Calculated properties

Compound & Symmetry & Case & Functional & Binding energy of a single interstitial Be atom [eV] & V(host + one Be atom) − V(host) [Å3] & net cell magnetic moment change ΔM for one added Be atom [μ_B] \\
\hline
Pd$_{7}$In & I4/mmm, tetragonal & interstitial beryllium atom & revTPSS & 0.40 & 10.7 & 0.00 \\